Q: What does DFT (r2SCAN) give for Zr2Pt2AlSb [I-42d] (lattice parameters set to Zr2Ni2AlSb values)?
A: The frequency of the lowest Γ-point optical mode (negative values denote imaginary frequencies) is 113.8 cm⁻¹.

Task: estimate the PET-OMAD-S (machine-learned potential) result for Nb4Cu [Fmmm].
Answer: frequency of the lowest Γ-point optical mode (negative values denote imaginary frequencies) 62.66 cm⁻¹

Q: What does DFT-PBEsol give for MnCo3Ga4 [P4/mmm] (under uniaxial strain of +3% in the [001] direction)?
A: The frequency of the lowest Γ-point optical mode (negative values denote imaginary frequencies) is 88.70 cm⁻¹.

Q: What does rVV10 give for SiHBr3 [P63] (at p = 2 GPa)?
A: The frequency of the lowest Γ-point optical mode (negative values denote imaginary frequencies) is 49.41 cm⁻¹.